Calculated properties

Calculations on the rhombohedral Bi2Te2S(0001)/rhombohedral Al2O3(0001) heterojunction with r2SCAN+rVV10 with HSE06 band edges yield a VBO (Bi2Te2S − Al2O3) of 1.74 eV and a CBO (Bi2Te2S − Al2O3) of -6.22 eV.

With r2SCAN+rVV10 with HSE06 band edges, we obtain for the cubic ZnS(110)/tetragonal AgGaS2(101) heterojunction a VBO (ZnS − AgGaS2) of -0.424 eV and a CBO (ZnS − AgGaS2) of 0.709 eV.

Calculations on the cubic CoAl2O4(100)/cubic Si(100) heterojunction, lattice match 2 with r2SCAN+rVV10 with HSE06 band edges yield a VBO (CoAl2O4 − Si) of -2.47 eV and a CBO (CoAl2O4 − Si) of 1.50 eV.

Calculations on Cmcm InVO4(010) on C2/c Y2SiO5(20-1) with r2SCAN+rVV10 with HSE06 band edges yield a VBO (InVO4 − Y2SiO5) of -0.421 eV and a CBO (InVO4 − Y2SiO5) of -2.33 eV.

Calculations on I-42d AgInS2(110) on I-42d ZnSnAs2(110) with r2SCAN+rVV10 with dielectric-dependent hybrid r2SCAN band edges (remark: not checked against measurements) yield a VBO (AgInS2 − ZnSnAs2) of -1.06 eV and a CBO (AgInS2 − ZnSnAs2) of 0.07 eV.

With r2SCAN+rVV10 with HSE06 band edges, we obtain for the rhombohedral RbNdO2(10-14)/cubic GaAs(111)B heterojunction, lattice match 2 (remark: 4f levels left out) a VBO (RbNdO2 − GaAs) of -2.20 eV and a CBO (RbNdO2 − GaAs) of 1.29 eV.

Calculations on R-3c NaNO3(0001) on P41212 SiO2(101) with r2SCAN+rVV10 with HSE06 band edges yield a VBO (NaNO3 − SiO2) of 1.58 eV and a CBO (NaNO3 − SiO2) of -0.85 eV.

With r2SCAN+rVV10 with HSE06 band edges, we obtain for I-42d CuBSe2(110) on Fm-3m MgO(100) a VBO (CuBSe2 − MgO) of 0.947 eV and a CBO (CuBSe2 − MgO) of -3.40 eV.

Calculations on the tetragonal CuAlSe2(110)/tetragonal AlGaAs2(100) [zincblende (110)] heterojunction with HSE06 (remark: not checked against measurements) yield a VBO (CuAlSe2 − AlGaAs2) of -0.48 eV and a CBO (CuAlSe2 − AlGaAs2) of 0.06 eV.

Calculations on the hexagonal BaAgSb(10-10)/tetragonal ZnSb2O6(100) heterojunction with r2SCAN+rVV10 with HSE06 band edges yield a VBO (BaAgSb − ZnSb2O6) of 3.60 eV and a CBO (BaAgSb − ZnSb2O6) of 1.14 eV.

Calculations on the orthorhombic CaPtO3(110)/tetragonal Ba2ZrS4(001) heterojunction with r2SCAN+rVV10 with HSE06 band edges yield a VBO (CaPtO3 − Ba2ZrS4) of 0.72 eV and a CBO (CaPtO3 − Ba2ZrS4) of 2.47 eV.

With r2SCAN+rVV10 with HSE06 band edges, we obtain for the cubic PbS(111)/trigonal La2O2Se(0001) heterojunction a VBO (PbS − La2O2Se) of 0.958 eV and a CBO (PbS − La2O2Se) of -1.86 eV.

With r2SCAN+rVV10 with HSE06 band edges, we obtain for the orthorhombic SnS(100)/hexagonal SrIn2P2(0001) heterojunction, lattice match 2 a VBO (SnS − SrIn2P2) of -0.693 eV and a CBO (SnS − SrIn2P2) of -0.467 eV.

With r2SCAN+rVV10 with HSE06 band edges, we obtain for the rhombohedral Ba3Nb2O8(01-15)/rhombohedral CuRhO2(10-11) heterojunction a VBO (Ba3Nb2O8 − CuRhO2) of -1.60 eV and a CBO (Ba3Nb2O8 − CuRhO2) of 2.30 eV.

Calculations on the hexagonal CdSe(11-20)/orthorhombic Ca2Si(001) heterojunction with r2SCAN+rVV10 with HSE06 band edges yield a VBO (CdSe − Ca2Si) of -1.87 eV and a CBO (CdSe − Ca2Si) of -1.09 eV.

With r2SCAN+rVV10 with HSE06 band edges, we obtain for the cubic ZnS(110)/orthorhombic CsPbBr3(010) heterojunction a VBO (ZnS − CsPbBr3) of -0.599 eV and a CBO (ZnS − CsPbBr3) of 1.14 eV.

With r2SCAN+rVV10 with HSE06 band edges, we obtain for P63/mmc MgMoN2(0001) on P6322 BaAl2O4(10-10), fit 2 a VBO (MgMoN2 − BaAl2O4) of 5.75 eV and a CBO (MgMoN2 − BaAl2O4) of 1.39 eV.

Calculations on the cubic Ar(110)/rhombohedral CaSnF6(11-20) heterojunction, lattice match 2 with r2SCAN+rVV10 with HSE06 band edges yield a VBO (Ar − CaSnF6) of 0.425 eV and a CBO (Ar − CaSnF6) of 2.87 eV.

With r2SCAN+rVV10 with HSE06 band edges, we obtain for the orthorhombic RbO(011)/tetragonal Li2CN2(100) heterojunction a VBO (RbO − Li2CN2) of 2.23 eV and a CBO (RbO − Li2CN2) of 0.81 eV.

With r2SCAN+rVV10 with HSE06 band edges, we obtain for the trigonal Te(10-10)/orthorhombic BaZnF4(110) heterojunction a VBO (Te − BaZnF4) of 4.03 eV and a CBO (Te − BaZnF4) of -2.72 eV.

Calculations on the orthorhombic MgB7(001)/cubic ZrO2(111) heterojunction with r2SCAN+rVV10 with HSE06 band edges yield a VBO (MgB7 − ZrO2) of 1.90 eV and a CBO (MgB7 − ZrO2) of -0.942 eV.

With r2SCAN+rVV10 with HSE06 band edges, we obtain for the orthorhombic Sb2Se3(100)/tetragonal BiOI(001) heterojunction a VBO (Sb2Se3 − BiOI) of 1.36 eV and a CBO (Sb2Se3 − BiOI) of 0.695 eV.

With r2SCAN+rVV10 with HSE06 band edges, we obtain for the orthorhombic SrV2O6(100)/cubic ZrO2(111) heterojunction a VBO (SrV2O6 − ZrO2) of -2.80 eV and a CBO (SrV2O6 − ZrO2) of -3.59 eV.

Calculations on the SnSe(010) [Cmcm]/tetragonal MgGeAs2(001) heterojunction with r2SCAN+rVV10 with HSE06 band edges yield a VBO (SnSe − MgGeAs2) of 0.15 eV and a CBO (SnSe − MgGeAs2) of -0.88 eV.